First-principles data

GGA-PBEsol run on Sc4Pt2PdNi [R-3m] finished: unit-cell volume (hexagonal axes) = 403.3 Å³, number of formula units Z = 3
PET-OMAD-S (machine-learned potential) run on InGa3O6 [R3] finished: unit-cell volume (hexagonal axes) = 312.7 Å³, number of formula units Z = 3
r2SCANh run on Sc6MoO12 [R-3] finished: unit-cell volume (hexagonal axes, Z = 3) = 640.1 Å³, volume per atom = 11.23 Å³
LDA run on PdNi [R-3m] finished: unit-cell volume (hexagonal axes, Z = 3) = 74.18 Å³
r²SCAN run on In2SnBr2I2 [C2/m] finished: unit-cell volume (Z = 2) = 533.8 Å³
optB88-vdW run on SnAs2Te4 [R-3m] finished: unit-cell volume (hexagonal axes, Z = 3) = 651.2 Å³
r²SCAN run on Ti2CuZn [P4/mmm] finished: unit-cell volume = 59.20 Å³, number of atoms in the cell = 4
r²SCAN run on YCu [Cmcm] finished: unit-cell volume (Z = 4) = 172.3 Å³
r²SCAN run on calcium peroxide [C2/c] finished: unit-cell volume (Z = 4) = 151.8 Å³
SevenNet-0 (machine-learned potential) run on Ga6NP5 [C222] finished: unit-cell volume = 462.9 Å³, number of formula units Z = 2
PBE+D3(BJ) run on δ2-molybdenum mononitride finished: unit-cell volume (4 atoms) = 39.22 Å³
GGA-PBEsol run on AgAu3Cd2O8 [P-1] finished: unit-cell volume (14 atoms) = 175.6 Å³
r²SCAN run on Au3As [Pm-3m] finished: unit-cell volume (Z = 1) = 116.9 Å³
LDA run on TaPt [Pmma] finished: unit-cell volume = 62.25 Å³, number of formula units Z = 2
optB86b-vdW run on HgB2C8As8 [P-3m1] finished: unit-cell volume (19 atoms) = 490.0 Å³, volume per atom = 25.79 Å³
GFN1-xTB (tight binding) run on Co3Ni2Si10 [Immm] finished: unit-cell volume = 421.9 Å³, number of formula units Z = 2, volume per atom = 14.06 Å³
GGA-PBEsol run on HfTaMoC3 [P-3m1] finished: unit-cell volume = 133.2 Å³, number of atoms in the cell = 12
r²SCAN run on TiAu2 [I4/mmm] finished: unit-cell volume (Z = 2) = 101.4 Å³, volume per atom = 16.90 Å³
r²SCAN run on TaRe2C2 [R-3m] finished: unit-cell volume (hexagonal axes) = 171.9 Å³, number of formula units Z = 3
MACE-MPA-0 (machine-learned potential) run on TaNbC2 [P-6m2] finished: unit-cell volume = 46.88 Å³, number of atoms in the cell = 4
SCAN+rVV10 run on Zn2In2S2Se3 [P-3m1] finished: unit-cell volume (9 atoms) = 209.2 Å³
PET-OMat-S (machine-learned potential) run on WMoGeSi3 [Amm2] finished: unit-cell volume (12 atoms) = 168.5 Å³
r²SCAN run on LuNiCd5 [C2/m] finished: unit-cell volume (28 atoms) = 562.2 Å³, volume per atom = 20.08 Å³
r²SCAN run on PtInGa [F-43m] finished: unit-cell volume = 237.8 Å³, number of atoms in the cell = 12, volume per atom = 19.82 Å³